[r²SCAN] K2SrV4O12 (space group P4/nbm): bulk modulus B = 43.3 GPa
[Boltzmann equation in r2SCAN+rVV10] ilmenite-type NaNbO3 (space group R-3): wave-like tunneling fraction of the lattice thermal conductivity at room temperature from the Boltzmann transport equation with r2SCAN = 6.45 %, lattice thermal conductivity anisotropy ratio κ_max/κ_min at room temperature (BTE, r2SCAN) = 2.04, smallest eigenvalue of the κL tensor at room temperature (r2SCAN-BTE) = 3.32 W/mK, mean relative spectral width of the phonon modes at room temperature from Boltzmann transport theory at the r²SCAN level = 2.41 %, average κL at room temperature (BTE, r2SCAN) = 5.62 W/mK, direction-averaged lattice thermal conductivity κL for 20 nm grains at room temperature from dispersion-corrected r2SCAN = 2.78 W/mK
[r²SCAN] Sc2Rh5CuB2 (space group P4/mbm): g(EF) = 0.50 per eV per atom
[r2SCAN+rVV10] YbGeTe3 (space group P-31m): mean Bader basin volume V_Bader of Yb = 17.1 Å3, mean Bader basin volume V_Bader of Ge = 19.8 Å3, mean Bader basin volume V_Bader of Te = 41.8 Å3
[r2SCAN+rVV10] cubic inverse perovskite Sr3GeO: C11 = 115 GPa, C12 = 22.1 GPa, C44 = 40.9 GPa
[r²SCAN] YBa2Ag3O6 (space group P4/mmm), at 12 GPa: relative volume variation = -10.04 %
[r²SCAN] SrFe2OS2 (space group Pmmn): average electron effective mass = 6.20 mₑ
[r²SCAN] ordered Mg0.5Cd0.5SnAs2 (space group I-4): lowest zone-center optical phonon frequency (negative if imaginary) = 54.43 cm⁻¹, average lattice thermal conductivity at room temperature = 8.492 W/mK, lattice thermal conductivity κ⊥ (normal to c) at room temperature = 8.392 W/mK, κph ∥ c at room temperature = 8.692 W/mK, κl,avg (300 K, no isotope scattering) = 8.639 W/mK